Calculated properties

Compound  Symmetry  Theory  Total magnetic moment per formula unit [μB]
AgCo$_{2}$Br$_{6}$  No. 15  r2SCAN+U+rVV10  0.00